Simulation summary

Cu3HgMnSbO6 in C2, start: HSE06
functional: spin-polarised G0W0 from HSE06 (with r2SCAN+U's spin-orbit coupling added)
Eg (HSE06+G0W0+SOC): 1.78 eV
energy separation between spin-up and spin-down conduction band minima from one-shot GW on HSE06 with spin-orbit interaction: 0.00 eV
HSE06+G0W0+SOC energy of the lowest empty d level relative to the conduction band minimum: 4.26 eV